{"compound": "tetragonal ordered Zr0.5Ti0.5PdSi", "space_group": "P-4m2", "method": "SevenNet-l3i5 (machine-learned potential)", "volume [Å³/atom]": 18.0}
{"compound": "ScB3N4", "space_group": "P-43m", "system": "P-43m order", "method": "SCAN", "volume [Å³/atom]": 7.8}